Simulation summary

tetragonal barium manganese antimonide (BaMn₂Sb₂) (I4/mmm, No. 139) / SCAN / volume of the conventional unit cell 276.0 Å³ / number of formula units Z 2
trigonal indium gallium aluminum nitride (InGa₂Al₃N₆) (P31m, No. 157) / PBE+D3 / volume of the conventional unit cell (12 atoms) 139.7 Å³
Li2TiHg3 (P4/mmm) / r²SCAN / volume of the conventional unit cell (6 atoms) 106.6 Å³ / volume per atom 17.77 Å³
tetragonal Ti-W-Ru-Cu compound TiWRuCu (P4mm, No. 99) / GGA-PBEsol / volume of the conventional unit cell 56.30 Å³ / number of atoms in the cell 4 / volume per atom 14.08 Å³
triclinic MnSi₂O₆ (P1̄, No. 2) / r2SCAN+U+rVV10 / volume of the conventional unit cell 208.3 Å³ / number of atoms in the cell 18
orthorhombic InB₃Sb₂As₂ (Amm2, No. 38) / TM / volume of the conventional unit cell 298.7 Å³ / number of formula units Z 2
Ba2Ag2In (Immm) / r²SCAN / volume of the conventional unit cell (Z = 2) 315.5 Å³
L12 Cu₃Au / GGA-PBE / volume of the conventional unit cell (Z = 1) 54.00 Å³ / volume per atom 13.50 Å³
monoclinic lead zinc titanium oxide (PbZnTi₂O₆) (C2/c, No. 15) / r²SCAN / volume of the conventional unit cell (Z = 4) 587.6 Å³
NaGa4 (I4/mmm) / r²SCAN / volume of the conventional unit cell (Z = 2) 196.0 Å³ / volume per atom 19.60 Å³
tetragonal Cs₂ThIBr₅ (I4mm, No. 107) / r2SCAN+rVV10 / volume of the conventional unit cell 717.5 Å³ / number of atoms in the cell 18
trigonal Zr₂Pt₂Se₇Te (P3m1, No. 156) / HSE06+D3(BJ) / volume of the conventional unit cell (12 atoms) 265.4 Å³